Simulation summary

- Rh5Sn (C2/m): r2SCAN volume 14.7 A^3/atom